Rb<sub>2</sub>KZrSeClF<sub>4</sub> [P4mm, No. 99]
functional: r²SCAN
total spin moment: 0.00 μB per formula unit

Ni3Pt8Zn [P-3m1]
functional: r²SCAN
total spin moment: 0.00 μB per formula unit

L12 FePt<sub>3</sub>
functional: r²SCAN+SOC
remark: not the ground state
total spin moment: 4.62 μB per formula unit

MoO<sub>3</sub> [P6<sub>3</sub>, No. 173]
functional: r²SCAN+U
total spin moment: 0.00 μB per formula unit

NaF<sub>3</sub> [P-3, No. 147]
functional: r²SCAN
total spin moment: 0.00 μB per formula unit

CoAgNi<sub>4</sub>Ga<sub>2</sub> [I4/mmm, No. 139]
functional: WC
remark: another spin order may be lower
total spin moment: 1.96 μB per formula unit

MnRhPd [I4mm]
functional: r²SCAN
total spin moment: 0.00 μB per formula unit

HfVS<sub>4</sub> [Pc, No. 7]
functional: TPSS
remark: another spin order may be lower
total spin moment: 1.00 μB per formula unit

Mn<sub>3</sub>Fe<sub>2</sub>RuAs<sub>3</sub> [Amm2, No. 38]
functional: PBE
total spin moment: 12.7 μB per formula unit

KBiSe2 [C2/c]
functional: r²SCAN
total spin moment: 0.00 μB per formula unit

LiMg<sub>4</sub>Cd<sub>2</sub>Ga [I4/mcm, No. 140]
functional: r²SCAN
total spin moment: 0.00 μB per formula unit

YO(OH) [P2<sub>1</sub>/m, No. 11]
functional: r²SCAN
total spin moment: 0.00 μB per formula unit

Rb<sub>2</sub>KHgInTeS<sub>3</sub> [P2<sub>1</sub>/c, No. 14]
functional: r²SCAN
total spin moment: 0.00 μB per formula unit

LaHfAu<sub>2</sub>Ga<sub>2</sub> [P-6m2, No. 187]
functional: r²SCAN
total spin moment: 0.74 μB per formula unit

Y<sub>2</sub>In [P6<sub>3</sub>/mmc, No. 194]
functional: r²SCAN
total spin moment: 0.9 μB per formula unit

Eu<sub>2</sub>AgGa<sub>7</sub> [P-4m2, No. 115]
functional: r²SCAN
total spin moment: 0.00 μB per formula unit

SrCu<sub>3</sub>Si<sub>4</sub>O<sub>12</sub> [Im-3, No. 204]
functional: PBEsol+SOC
remark: another spin order may be lower
total spin moment: 2.99 μB per formula unit

1T-NbTe<sub>2</sub> [P-3m1, No. 164]
functional: r²SCAN+D4
remark: the magnetic order is undecided
total spin moment: 0.00 μB per formula unit

AgCuHgSiS<sub>4</sub> [Pc, No. 7]
functional: r²SCAN
total spin moment: 0.00 μB per formula unit

tetragonal Ru2Si3 [P-4c2]
functional: r²SCAN
total spin moment: 0.00 μB per formula unit

Hf<sub>2</sub>VTe<sub>2</sub> [I4/mmm, No. 139]
functional: r²SCAN+rVV10
total spin moment: 0.00 μB per formula unit

V3O8 [Cmmm]
functional: r²SCAN
remark: the magnetic order is undecided
total spin moment: 1.00 μB per formula unit

KAg2LaTe4 [Cc]
functional: r²SCAN+rVV10
total spin moment: 0.00 μB per formula unit

CrCoFe<sub>6</sub>Pt<sub>2</sub>Ni<sub>6</sub> [Cm, No. 8]
functional: HISS
remark: another spin order may be lower
total spin moment: 25.19 μB per formula unit